First-principles data

r²SCAN+U predicts that O5PSnV (P-1, No. 2) has a bulk elastic modulus of 81 GPa.
r²SCAN+rVV10 gives BaBr6KY (P-31c, No. 163) a magnitude of the Ba quadrupole coupling constant of 30.6 MHz, a highest ν_NQR(Ba) of 15.3 MHz, an electric field gradient (EFG) Vzz at yttrium nuclei of 0.38 ×10²¹ V/m², an electric field gradient asymmetry η at the yttrium nucleus of 0.00, an electric field gradient (EFG) Vzz at bromine nuclei of 8.00 ×10²¹ V/m² and an electric field gradient asymmetry η at the bromine nucleus of 0.96.
r²SCAN+rVV10 predicts that C10H16CuIN4Se2 (C2/c, No. 15) has a ΔE_hull of 183 meV atom⁻¹, a crystal binding energy relative to isolated atoms of 4.33 eV atom⁻¹, a ρ of 2.29 g/cc and a formation energy per atom including spin-orbit coupling of -0.076 eV atom⁻¹.
r²SCAN gives Mg2RhSc (Cmcm, No. 63) an electric field gradient (EFG) Vzz at scandium nuclei of 4.36 ×10²¹ V/m², an electric field gradient asymmetry η at the scandium nucleus of 0.50, a magnitude of the Sc quadrupole coupling constant of 23.2 MHz, a highest ν_NQR(Sc) of 4.84 MHz, an electric field gradient (EFG) Vzz at magnesium nuclei of -1.35 ×10²¹ V/m² and an electric field gradient asymmetry η at the magnesium nucleus of 0.87.
r²SCAN predicts that C3OTi4 (Cmmm, No. 65) has an electron-phonon interaction constant λel-ph of 0.37, a percentage of the electron-phonon coupling constant λ from the three lowest branches of 21 %, a superconducting transition temperature of 0.46 K, a superconducting critical temperature Tc (anisotropic calculation) of 0.63 K, a critical temperature Tc estimated with McMillan's equation of 0.53 K and a Tc (Allen-Dynes) of 0.54 K.
r²SCAN gives Al4Ge2RuY2 (I4/mmm, No. 139) a temperature coefficient of resistivity at 300 K of 0.38 % per K, a 77 K resistivity of 4.6 μΩ-cm, a 8 nm wire resistivity at 300 K along the best of three axes of 49 μΩ-cm, a current-weighted MFP at 300 K of 6.6 nm, a transport relaxation time τtr (Drude model, 300 K) of 12 fs and an electronic thermal conductivity κe at 300 K estimated using the Wiedemann-Franz law of 20 W/(m·K).
r²SCAN gives Sr2Ni3Si2 (Pmma) an imaginary part of the dielectric constant due to interband transitions at 3 eV of 7.1 and an imaginary part of the dielectric constant due to interband transitions at 5 eV of 5.4.
r²SCAN+rVV10 predicts that the CoGe3La(100) surface (I4mm, No. 107) (6.5 Å thick layer) has a near-Fermi-level density of states (DOS, window half-width ≈ 0.2 eV) of 0.471 states/eV per atom.
HSE06 predicts that Nb2O4Sr (Pbcm, No. 57) has a theoretical band-gap energy of 1.89 eV.
r²SCAN predicts that a neutral oxygen vacancy defect in O6Ru2Y (P-31m, No. 162) (at the O-rich extreme) has a formation energy of 3.49 eV.
r²SCAN predicts that the 6H-CSi(10-10) surface (CSi termination above CSi) has a filled surface-state level above Ev of 1.09 eV, an offset of the empty surface band minimum below the bulk CBM of 1.18 eV and a directionally averaged tensile surface stress of -1.4 N/m.
r²SCAN+rVV10 predicts that AuRbSe3 (C2/c, No. 15) has a theoretical band-gap energy of 1.31 eV.
vdW-DF3-opt2 gives Sc3PtO (Pm-3m) an atomic volume of 15.8 Å3/atom.
HSE06 gives C4HfSi2W (P3m1, No. 156) (P3m1 configuration, 30% heteroatomic pairs) a theoretical band-gap energy of 0.00 eV.
r²SCAN predicts that Co5PtTi6 (Immm, No. 71) (remark: metallic, and in good metals electrons carry most of the heat) has a B/G of 2.05, a P-wave velocity VP of 5.99 km/s, a shear wave velocity of 3.25 km/s, a Debye velocity of 3.63 km/s, a Debye temperature TD of 451 K and a theoretical minimum κL of 1.2 W/(m·K).
r²SCAN predicts that NbPd12Cu6 (R-3) has an average Bader charge of Nb of 1.58 e, an average Bader charge of Pd of -0.25 e and an average Bader charge of Cu of 0.24 e.